Computed values

1. melt-quenched amorphous Si$_{33}$Se$_{67}$ (at.%): r2SCAN+rVV10 (remark: a learned potential made the glass; this method failed its lab check; its conductivities tend to be low) Allen–Feldman κ at 600 K 0.180 W/(m K)
2. amorphous Si56Al32Zr12 oxide: r2SCAN+rVV10 (remark: a learned potential made the glass; this method failed its lab check; its conductivities tend to be low) Allen–Feldman κ at 100 K 0.436 W/(m K), Allen–Feldman κ at 150 K 0.611 W/(m K), Allen–Feldman κ at 200 K 0.735 W/(m K), Allen–Feldman κ at 250 K 0.824 W/(m K), Allen–Feldman κ at 400 K 0.982 W/(m K), Allen–Feldman κ at 500 K 1.04 W/(m K)
3. melt-quenched amorphous HfO$_{2}$–MgO (57 mol% HfO$_{2}$, 43 mol% MgO): r2SCAN+rVV10 (remark: a learned potential made the glass; this method failed its lab check; its conductivities tend to be low) Allen–Feldman κ at 100 K 0.400 W/(m K), Allen–Feldman κ at 150 K 0.576 W/(m K), Allen–Feldman κ at 200 K 0.710 W/(m K), Allen–Feldman κ at 250 K 0.805 W/(m K), Allen–Feldman κ at 400 K 0.955 W/(m K), Allen–Feldman κ at 500 K 1.00 W/(m K)
4. melt-quenched amorphous Ge$_{16}$Sb$_{48}$Te$_{36}$ (at.%): r2SCAN+rVV10 (remark: a learned potential made the glass; this method failed its lab check; its conductivities tend to be low) Allen–Feldman κ at 600 K 0.147 W/(m K)
5. melt-quenched amorphous HfO$_{2}$–SiO$_{2}$–MgO (57 mol% HfO$_{2}$, 24 mol% SiO$_{2}$, 19 mol% MgO): r2SCAN+rVV10 (remark: a learned potential made the glass; this method failed its lab check; its conductivities tend to be low) Allen–Feldman κ at 600 K 0.897 W/(m K)
6. amorphous Si52La25Zr23 oxynitride with 12% N: r2SCAN+rVV10 (remark: a learned potential made the glass; this method failed its lab check; its conductivities tend to be low) Allen–Feldman κ at 100 K 0.370 W/(m K), Allen–Feldman κ at 150 K 0.502 W/(m K), Allen–Feldman κ at 200 K 0.594 W/(m K), Allen–Feldman κ at 250 K 0.659 W/(m K), Allen–Feldman κ at 400 K 0.772 W/(m K), Allen–Feldman κ at 500 K 0.811 W/(m K)
7. melt-quenched amorphous SiO$_{2}$–Al$_{2}$O$_{3}$–P$_{2}$O$_{5}$ (66.7 mol% SiO$_{2}$, 16.7 mol% Al$_{2}$O$_{3}$, 16.7 mol% P$_{2}$O$_{5}$): r2SCAN+rVV10 (remark: a learned potential made the glass; this method failed its lab check; its conductivities tend to be low) Allen–Feldman κ at 100 K 0.437 W/(m K), Allen–Feldman κ at 150 K 0.602 W/(m K), Allen–Feldman κ at 200 K 0.717 W/(m K), Allen–Feldman κ at 250 K 0.801 W/(m K), Allen–Feldman κ at 400 K 0.951 W/(m K), Allen–Feldman κ at 500 K 1.01 W/(m K)
8. melt-quenched amorphous Ga$_{2}$O$_{3}$–GeO$_{2}$–ZnO (27.4 mol% Ga$_{2}$O$_{3}$, 38.2 mol% GeO$_{2}$, 34.4 mol% ZnO): r2SCAN+rVV10 (remark: a learned potential made the glass; this method failed its lab check; its conductivities tend to be low) Allen–Feldman κ at 100 K 0.454 W/(m K), Allen–Feldman κ at 150 K 0.591 W/(m K), Allen–Feldman κ at 200 K 0.679 W/(m K), Allen–Feldman κ at 250 K 0.739 W/(m K), Allen–Feldman κ at 400 K 0.833 W/(m K), Allen–Feldman κ at 500 K 0.863 W/(m K)